{"compound": "orthorhombic K2EuMgSb2", "space_group": "No. 26", "method": "r²SCAN+rVV10", "quadrupole coupling size (Mg) [MHz]": 3.45, "highest NQR line (Mg) [MHz]": 0.940}
{"compound": "orthorhombic Ba2BiSbTe5", "space_group": "No. 36", "method": "r²SCAN+rVV10", "quadrupole coupling size (Sb) [MHz]": 107, "highest NQR line (Sb) [MHz]": 28.4}
{"compound": "monoclinic NaLi2Sb3S6", "space_group": "No. 12", "method": "r2SCAN", "quadrupole coupling size (Li) [MHz]": 0.068, "highest NQR line (Li) [MHz]": 0.037}
{"compound": "GaBF4", "space_group": "I-42m", "method": "r2SCAN", "quadrupole coupling size (B) [MHz]": 0.016, "highest NQR line (B) [MHz]": 0.008, "field gradient Vzz (F) [×10²¹ V/m²]": 14.0, "field gradient's asymmetry (F)": 0.17}